We ran r2SCAN+rVV10 and r2SCAN on wurtzite CdTe (P63mc) and found that its second-order elastic constant C11 is 60.6 GPa, its second-order elastic constant C12 is 35.9 GPa, its second-order elastic constant C13 is 29.3 GPa, its second-order elastic constant C33 is 71.9 GPa and its second-order elastic constant C44 is 11.0 GPa. When C16H13N3O (Pc) is calculated with r2SCAN+rVV10, the energy above hull (E_hull) is 173 meV/atom, the E_coh per atom is 5.26 eV/atom and the volumetric mass density is 1.45 g cm⁻³.